Simulation summary

Hf2Co2SnSb (P321) | r2SCAN+DMFT at 600 K with no U on the anions and a fixed double counting, paramagnetic, from the conductivity under 0.5 eV | plasma energy of the conductivity under 0.5 eV by DMFT: 2.02 eV